At the r2SCAN with independent particles and G0W0's gap, at 589 nm level, Tl3F5 [Pnma] (gap: G0W0, wavelength: 589, thickness: 500) shows a sub-direct-gap refractive index n(589 nm) of 1.816 and an optical birefringence at λ = 589 nm (provided ħω is below the direct bandgap) of 0.011.